Calculated properties

crystal	space group	system	functional	remark	result
Hf-Ir compound Hf$_{3}$Ir	No. 121	Be at an interstitial site (Be$_{i}$)	r2SCAN meta-GGA	-	interstitial beryllium binding energy -1.21 eV; relaxation volume Ω$_{rel}$ of an interstitial beryllium atom 11.5 Å³; change in total magnetic moment of the cell on adding one Be atom -1.02 μB
γ-Nb$_{4}$N$_{3}$	No. 139	Be at an interstitial site (Be$_{i}$)	r2SCAN meta-GGA	sensitive to the k-mesh	interstitial beryllium binding energy -1.16 eV